| Formula | Space group | System | Theory | Remark | Result |
|---|---|---|---|---|---|
| BaPb3Ti4O12 | Pmm2, no. 25 | - | r2SCAN meta-GGA | - | ΔE(VB1–VB2) 0.31 eV |
| Mg2Si2As3P | C2 | - | derived from diffusion Monte Carlo on cohesion (with LDA's fixed nodes) and from the RPA on formation and cohesion (on r2SCAN's orbitals) | - | RPA underestimation of the cohesive energy 0.12 eV per atom |
| Nb2O5(100) on MgTiO3(01-12) | - | - | r2SCAN+rVV10 with HSE06 band edges | - | VBO (film relative to the substrate) 0.43 eV; CBO (film relative to the substrate) -0.73 eV |
| SrSn3 | P4mm | - | r2SCAN meta-GGA | - | average Sr Bader charge 1.34 e; average Sn Bader charge -0.45 e |
| Ir3Ni3GeSi5 | Pmm2, no. 25 | - | MACE-MPA-0 (machine-learned potential) | - | Hill shear modulus 63.81 GPa; aggregate Young's modulus Y (VRH) 170.4 GPa; maximum zone-centre vibrational frequency of the computational cell 346.9 cm^-1; Poisson's ratio νH in the Hill approximation 0.335; polycrystalline longitudinal elastic wave velocity vl 4.994 km s⁻¹; isotropic aggregate VS 2.486 km s⁻¹ |
| CaBi2SnO8 | Cmmm, no. 65 | at 300 K | r2SCAN meta-GGA | - | lattice thermal conductivity 12 W/(m·K); isotope-pure lattice thermal conductivity (LTC) 12 W/(m·K); phonon thermal conductivity κph in grains of size 100 nm 7.0 W/(m·K); phonon thermal diffusivity 4.9 mm²/s; ρc_v 2.41 MJ/(m³ K); heat-capacity-weighted anharmonic linewidth (% of frequency) 1.6 |
| La4CoIn | C2/m | - | r2SCAN meta-GGA | - | absolute value of the nuclear quadrupole coupling constant of indium 18.5 MHz; highest NQR transition frequency for In 3.02 MHz |
| Sr4Cu2O7 | P2_1/c, no. 14 | La at the Sr position (LaSr), site 4e at 0.29 0.22 0.21, in equilibrium with the phases into which the crystal would decompose | r2SCAN with HSE06 band edges | further charges may be stable | formation energy (charge +1, Fermi level at VBM) -1.41 eV |
| N-terminated diamond(001) covered by Zr3Ga2 | - | - | r2SCAN meta-GGA | - | interfacial energy σ 1.45 J/m^2 |
| TmBi2O4Cl | P4/mmm | electrons | r2SCAN with spin–orbit coupling | - | maximum PF/τ at 300 K 2.4 ×10¹⁰ W/(m K² s); maximum PF/τ at 600 K 6.5 ×10¹⁰ W/(m K² s); maximum PF/τ at 900 K 12 ×10¹⁰ W/(m K² s) |
| double perovskite NaGdMgWO6 | - | - | r2SCAN meta-GGA | - | phonon free energy Fph(50 K) 65 meV per atom; phonon free energy Fph(100 K) 64 meV per atom; phonon free energy Fph(200 K) 55 meV per atom; phonon free energy Fph(298 K) 38 meV per atom; phonon free energy Fph(600 K) -50 meV per atom; phonon free energy Fph(1000 K) -222 meV per atom |
| Ti7P4 | C2/m, no. 12 | - | r2SCAN meta-GGA | - | G 88 GPa; elastic modulus 223 GPa |